formula, symmetry, theory, result
MgZn3O4, "R-3m, No. 166", r2SCAN, cell volume V (hexagonal axes) 230.7 Å³; number of formula units Z 3
Ba3Mg2As4, "C2/m, No. 12", PBEsol, cell volume V (Z = 2) 516.2 Å³; volume per atom 28.68 Å³
CsCN3, "P-1, No. 2", HSE06, cell volume V 458.4 Å³; number of formula units Z 4; volume per atom 22.92 Å³
Ba2CrRuO6, R-3m, r2SCAN, cell volume V (hexagonal axes) 1215 Å³; number of atoms in the cell 90; volume per atom 13.50 Å³
SeS2, "R-3m, No. 166", rev-vdW-DF2, cell volume V (hexagonal axes) 192.6 Å³; number of formula units Z 3; volume per atom 21.40 Å³
K10O3Br4, "I4/mmm, No. 139", r2SCAN+rVV10, cell volume V 970.7 Å³; number of atoms in the cell 34; volume per atom 28.55 Å³
cubic perovskite RbCaH3, -, optB88-vdW, cell volume V 90.88 Å³; number of atoms in the cell 5
ordered Na0.5Li0.5ScSe2, "P4/mmm, No. 123", PET-OMAD-S (machine-learned potential), cell volume V (8 atoms) 162.9 Å³